Simulation summary

Calculations on Th2N2Te in I4/mmm with SevenNet-0+D3(BJ) (machine-learned potential) yield a unit cell volume (Z = 2) of 214.5 Å³.